- trigonal Ru2BiO6 (P-31m): PBEsol+DMFT electronic heat capacity coefficient 68.337 mJ/(mol K²)